Computed values

r²SCAN predicts that BaEu2TiO5 (Immm) has a cell volume of 265.9 Å³ and a number of atoms in the cell of 18. OFR2 predicts that sodium yttrium sulfide (I41/amd) has a cell volume of 344.7 Å³ and a number of formula units Z of 4. PW91 predicts that rock-salt silver fluoride has a cell volume of 125.0 Å³ and a number of formula units Z of 4. GGA-PBEsol predicts that Zn3Hg3Se5Te (C2/m) has a cell volume of 518.7 Å³, a number of atoms in the cell of 24 and a volume per atom of 21.61 Å³. r²SCAN+D4 predicts that (C4H6N2)Br2 (C2/m) has a cell volume (Z = 2) of 337.1 Å³. GGA-PBE gives ScGaBN3 (P-3m1) a cell volume (Z = 2) of 133.2 Å³. HSE predicts that tetragonal dimolybdenum boride has a cell volume (12 atoms) of 143.7 Å³ and a volume per atom of 11.97 Å³. r²SCAN predicts that CuScS2 (P2/m) has a cell volume (Z = 2) of 145.2 Å³. DFT-LDA predicts that KS8 (I4/mmm) has a cell volume of 468.7 Å³ and a number of atoms in the cell of 18. GGA-PBEsol predicts that D03 LaMg3 has a cell volume (16 atoms) of 409.8 Å³. r²SCAN predicts that Mg5Rh2Pt (P4/mmm) has a cell volume (8 atoms) of 132.2 Å³ and a volume per atom of 16.52 Å³. r²SCAN predicts that Cd5ZnO6 (P2/m) has a cell volume (Z = 1) of 151.4 Å³ and a volume per atom of 12.62 Å³. GGA-PBE gives Sb2SeTe2 (Cm) a cell volume (Z = 4) of 655.1 Å³ and a volume per atom of 32.76 Å³. r²SCAN predicts that Pt2ZnAl (I4/mmm) has a cell volume of 113.6 Å³ and a number of atoms in the cell of 8. PET-OMat-S (machine-learned potential) predicts that Ru4IrNi (P3m1) has a cell volume (Z = 1) of 81.06 Å³. r²SCAN gives ErVC2 (R-3m) a cell volume (hexagonal axes) of 138.5 Å³, a number of formula units Z of 3 and a volume per atom of 11.54 Å³. r²SCAN predicts that Y3Zn2In3 (Cmcm) has a cell volume of 763.5 Å³, a number of formula units Z of 4 and a volume per atom of 23.86 Å³. PET-MAD-S 1.6 (machine-learned potential) gives Ca2SeTe (R-3m) a cell volume (hexagonal axes, 12 atoms) of 351.2 Å³. GGA-PBE gives Cr2BS4 (Fd-3m) a cell volume of 820.4 Å³, a number of formula units Z of 8 and a volume per atom of 14.65 Å³. HSE gives Fr2LaInI6 (Fm-3m) a cell volume (Z = 4) of 2209 Å³ and a volume per atom of 55.22 Å³. GGA-PBEsol predicts that Ti2Co3Ni2Al3 (P4mm) has a cell volume of 119.9 Å³ and a number of formula units Z of 1. r²SCAN+U predicts that KTi2F7 (P2/m) has a cell volume of 133.2 Å³ and a number of formula units Z of 1. HSEsol gives Zn3Al2Te6 (R3) a cell volume (hexagonal axes, Z = 3) of 973.2 Å³. r²SCAN predicts that YZr3N4 (Pm-3m) has a cell volume (Z = 1) of 100.8 Å³. r²SCAN predicts that AlB2-type tantalum diboride has a cell volume of 27.43 Å³ and a number of formula units Z of 1. MN15 gives In3PAs2 (I-4m2) a cell volume of 321.8 Å³ and a number of formula units Z of 2. MACE-MPA-0 (machine-learned potential) gives CsGdS2 (P63/mmc) a cell volume (8 atoms) of 241.2 Å³. r²SCAN+rVV10 gives Cs4TeBrCl (I4mm) a cell volume of 642.2 Å³ and a number of formula units Z of 2. GGA-PBEsol predicts that MgZnSe2 (Fdd2) (remark: doubtful: it relaxed to a cell whose proportions differ from the given one's by over 8%) has a cell volume (32 atoms) of 775.8 Å³. vdW-DF predicts that SnWO5 (I4mm) has a cell volume of 275.6 Å³ and a number of formula units Z of 2. r²SCAN gives In3SbP2 (I-4m2) a cell volume of 344.3 Å³, a number of atoms in the cell of 12 and a volume per atom of 28.69 Å³. SevenNet-l3i5 (machine-learned potential) gives SnGeSi6O16 (Fmmm) a cell volume of 843.7 Å³, a number of atoms in the cell of 96 and a volume per atom of 8.788 Å³.